At the LDA level, In$_{5}$PAs$_{2}$Sb$_{2}$ (Cm, No. 8) shows a volume of the conventional unit cell of 586.9 Å³ and a number of formula units Z of 2.
At the r²SCAN+rVV10 level, PbAt$_{2}$ (P6$_{3}$mc, No. 186) shows a volume of the unit cell (Z = 2) of 267.3 Å³.